r2SCAN+U predicts that Ba$_{3}$MgMo$_{2}$O$_{9}$ (C2, No. 5) has a C$_{V}$ at 50 K of 54 J/(mol K), a C$_{V}$ at 100 K of 140 J/(mol K), a C$_{V}$ at 200 K of 250 J/(mol K), a C$_{V}$ at 298 K of 302 J/(mol K), a C$_{V}$ at 600 K of 352 J/(mol K) and a C$_{V}$ at 1000 K of 366 J/(mol K). r²SCAN predicts that La2Ir4CuAs3 (P-4m2) has an E$_{hull}$ of 18 meV atom⁻¹, a cohesive energy E$_{c}$ of 5.69 eV/atom, a DOS(E$_{F}$) of 0.32 per eV per atom, an unrenormalized Sommerfeld coefficient γ$_{0}$ of 7.5 mJ/(mol K²), a theoretical density of 12.14 g/cm^3 and a heat of formation with spin-orbit effects included of -0.784 eV/atom. r²SCAN predicts that Pd$_{3}$Se$_{2}$ (R32, No. 155) has an E$_{hull}$ of 16 meV atom⁻¹, a cohesive energy E$_{c}$ of 3.78 eV/atom, a DOS(E$_{F}$) of 0.37 per eV per atom, an unrenormalized Sommerfeld coefficient γ$_{0}$ of 4.40 mJ/(mol K²) and a theoretical density of 8.38 g/cm^3. r²SCAN gives MgZrNiPt (F$\bar{4}$3m, No. 216) an E$_{hull}$ of 62 meV atom⁻¹, a cohesive energy E$_{c}$ of 5.13 eV/atom, a DOS(E$_{F}$) of 0.45 per eV per atom, an unrenormalized Sommerfeld coefficient γ$_{0}$ of 4.24 mJ/(mol K²), a theoretical density of 9.45 g/cm^3 and a heat of formation with spin-orbit effects included of -0.686 eV/atom.